{"compound": "F-43m AlAs(110) on F-43m AgI(110)", "method": "r2SCAN+rVV10", "separation work [J/m²]": 0.56, "shortest nearest-neighbor distance across the interface [Å]": 2.49, "interface dipole (ID) [eV]": -0.40}
{"compound": "C14H20MnN2O10", "space_group": "P-1", "method": "PBEsol+DMFT", "largest local d moment surviving at long times in the paramagnet [μ_B]": 4.870, "largest instantaneous d-shell magnetic moment [μ_B]": 4.883}
{"compound": "orthorhombic Ta2NiSe5", "method": "r2SCAN+rVV10", "principal component of the electric field gradient at the nickel site [×10²¹ V/m²]": -2.75, "electric field gradient asymmetry η at the nickel nucleus": 0.75, "Ni quadrupolar coupling magnitude [MHz]": 10.8, "highest-frequency Ni NQR line [MHz]": 5.86, "principal component of the electric field gradient at the tantalum site [×10²¹ V/m²]": -8.19, "electric field gradient asymmetry η at the tantalum nucleus": 0.52}
{"compound": "Sr5(AsO4)3Cl apatite", "method": "DFT (r2SCAN)", "formation energy relative to the convex hull [meV atom⁻¹]": 0.0, "cohesive energy [eV/atom]": 5.09, "volumetric mass density [g/cm³]": 4.49}